Calculated properties

* cubic CaF2(110) grown on monoclinic HfSe3(001): r2SCAN+rVV10 work of separation W_sep 0.33 J/m^2, minimum distance across the interface d_min 3.16 Å, interface dipole (ID) 0.06 eV
* cubic NaBr(100) grown on tetragonal Ba2SnO4(001), fit 2: r2SCAN+rVV10 work of separation W_sep 0.298 J/m^2, minimum distance across the interface d_min 2.29 Å, interface dipole (ID) 0.480 eV
* P6/mmm YGa2(11-20) on P63/mmc CaIn2P2(0001): r2SCAN+rVV10 (remark: this method failed a lab check: work of separation) work of separation W_sep 2.19 J/m^2
* W(110) deposited on TaC(110) (rock salt structure): r2SCAN+rVV10 work of separation W_sep 5.48 J/m^2, Wad (capped at 2γ_metal) 5.48 J/m^2, contact angle θ 66.4 °, equilibrium interfacial distance d0 1.96 Å
* cubic Ir(100) grown on orthorhombic VB(010): r2SCAN+rVV10 work of separation W_sep 6.36 J/m^2, minimum distance across the interface d_min 2.30 Å, junction contact potential 1.79 eV
* NiAl(110) on MoSi2(101) (molybdenum disilicide structure): r2SCAN+rVV10 work of separation W_sep 3.56 J/m^2, Wad (capped at 2γ_metal) 3.56 J/m^2, contact angle θ 38 °, equilibrium interfacial distance d0 1.76 Å
* hexagonal PtSn(10-11) grown on cubic PtIn2(111): r2SCAN+rVV10 work of separation W_sep 2.13 J/m^2, minimum distance across the interface d_min 2.65 Å, junction contact potential 0.595 eV
* orthorhombic NiSi(001) grown on monoclinic Ni5Ge3(001): r2SCAN+rVV10 work of separation W_sep 3.69 J/m^2, minimum distance across the interface d_min 2.23 Å, junction contact potential -0.11 eV
* I4/mmm In(110) on Fd-3m NdMg2(100), fit 4: r2SCAN+rVV10 work of separation W_sep 2.41 J/m^2, minimum distance across the interface d_min 2.91 Å, junction contact potential 1.10 eV
* orthorhombic SrCaSi(100) grown on cubic ZrO2(110), fit 2: r2SCAN+rVV10 work of separation W_sep 1.42 J/m^2, minimum distance across the interface d_min 2.31 Å, interface dipole (ID) -0.117 eV
* P-31c Ti3O(0001) on Fm-3m Pt(111): r2SCAN+rVV10 work of separation W_sep 6.48 J/m^2, minimum distance across the interface d_min 2.39 Å, junction contact potential -1.04 eV
* orthorhombic YScO3(100) grown on cubic Ge(110), fit 2: r2SCAN+rVV10 work of separation W_sep 1.37 J/m^2, minimum distance across the interface d_min 1.92 Å, interface dipole (ID) -1.42 eV
* Ir(001) deposited on CdF2(110) (fluorite structure): r2SCAN+rVV10 (remark: this method failed a lab check: a work of adhesion's change between two substrates) work of separation W_sep 1.29 J/m^2, Wad (capped at 2γ_metal) 1.29 J/m^2, contact angle θ 130 °
* tetragonal SrGa4(101) grown on orthorhombic LaInO3(001): r2SCAN+rVV10 (remark: this method failed a lab check: work of separation) work of separation W_sep 1.27 J/m^2
* Fm-3m SrF2(110) on Imma Zn2SnO4(001) [spinel (100)]: r2SCAN+rVV10 work of separation W_sep 1.29 J/m^2, minimum distance across the interface d_min 2.03 Å, interface dipole (ID) -0.779 eV
* hexagonal Zn(0001) grown on trigonal SrSb2O6(11-20): r2SCAN+rVV10 (remark: this method failed a lab check: work of separation) work of separation W_sep 1.33 J/m^2
* hexagonal Zr(10-11) grown on orthorhombic SrIn2O4(100): r2SCAN+rVV10 (remark: this method failed a lab check: work of separation) work of separation W_sep 4.56 J/m^2
* tetragonal BaZrN2(001) grown on InSe(0001) (P-6m2): r2SCAN+rVV10 work of separation W_sep 0.433 J/m^2, minimum distance across the interface d_min 3.39 Å
* trigonal Ta2N(10-10) grown on orthorhombic Ba2ZnBi2(010): r2SCAN+rVV10 (remark: this method failed a lab check: work of separation) work of separation W_sep 1.71 J/m^2
* Cu(111) deposited on B-terminated ReB2(0001) (rhenium diboride structure): r2SCAN+rVV10 work of separation W_sep 2.77 J/m^2, Wad (capped at 2γ_metal) 2.77 J/m^2, contact angle θ 60 °, equilibrium interfacial distance d0 1.77 Å
* cubic TmN(100) grown on hexagonal ZnO(10-10): r2SCAN+rVV10 work of separation W_sep 1.70 J/m^2, minimum distance across the interface d_min 2.05 Å, interface dipole (ID) -1.11 eV
* Im-3m Ta(111) on P-3m1 HfTe2(0001): r2SCAN+rVV10 work of separation W_sep 1.55 J/m^2, minimum distance across the interface d_min 2.68 Å, junction contact potential -1.03 eV
* P63/mmc YSF(10-10) on Pm-3m KMgF3(110): r2SCAN+rVV10 work of separation W_sep 0.71 J/m^2, minimum distance across the interface d_min 1.87 Å, interface dipole (ID) 1.37 eV
* cubic V3Sb(100) grown on cubic Au(111): r2SCAN+rVV10 work of separation W_sep 2.79 J/m^2, minimum distance across the interface d_min 2.51 Å, junction contact potential -1.60 eV